With r2SCAN, we obtain for Lu2InC [P63/mmc] a volume of the conventional unit cell (8 atoms) of 167.5 Å³ and a volume per atom of 20.94 Å³.
Calculations on LiAgCoF<sub>6</sub> [#7] with r2SCAN yield a volume of the conventional unit cell (18 atoms) of 214.7 Å³.
Calculations on Cd<sub>2</sub>HgSSe<sub>2</sub> [#156] with Stillinger-Weber (force field) yield a cell volume of 161.1 Å³, a number of formula units Z of 1 and a volume per atom of 26.84 Å³.
With LDA, we obtain for Mn<sub>2</sub>CoSi [#139] a unit-cell volume of 166.5 Å³ and a number of atoms in the cell of 16.
With r2SCAN, we obtain for HoCuS2 [Pnma] a volume of the conventional unit cell of 325.8 Å³ and a number of formula units Z of 4.
Calculations on Gd<sub>2</sub>NBr<sub>2</sub> [#166] with r2SCAN+rVV10 yield a cell volume V (hexagonal axes, 15 atoms) of 344.8 Å³.
Calculations on ScCo2Si2 [I4/mmm] with PBEsol yield a cell volume V of 132.6 Å³, a number of atoms in the cell of 10 and a volume per atom of 13.26 Å³.
With LDA, we obtain for cadmium thiogallate (CdGa<sub>2</sub>S<sub>4</sub>) a unit cell volume of 297.3 Å³ and a number of atoms in the cell of 14.
With PBEsol, we obtain for MgCdZn<sub>2</sub>Te<sub>4</sub> [#6] a unit cell volume of 244.8 Å³ and a number of atoms in the cell of 8.
Calculations on AgZn<sub>5</sub>C<sub>3</sub> [#1] with r2SCAN yield a conventional cell volume of 968.4 Å³, a number of formula units Z of 8 and a volume per atom of 13.45 Å³.
With PBEsol, at 300 K with vibrations, on the crystal relaxed again in that, we obtain for CeRu2Si2 [I4/mmm, #139] a unit-cell volume of 166.9 Å³ and a number of atoms in the cell of 10.
With LDA, we obtain for In<sub>2</sub>O<sub>2</sub>ClBr [#25] a unit cell volume of 117.0 Å³ and a number of atoms in the cell of 6.
With PET-MAD-S 1.6 (machine-learned potential), we obtain for Sc6Te2Se [C2/m] a unit cell volume (Z = 2) of 411.1 Å³ and a volume per atom of 22.84 Å³.
Calculations on UAs<sub>2</sub> [#129] with RPBE yield a unit cell volume of 130.1 Å³ and a number of atoms in the cell of 6.
With r2SCAN+rVV10+SOC, we obtain for Be<sub>2</sub>Ge<sub>2</sub>P<sub>3</sub>As [#5] a conventional cell volume (16 atoms) of 286.1 Å³.
With PBEsol, we obtain for V3W2 [I4/mmm] a cell volume V (Z = 2) of 139.4 Å³.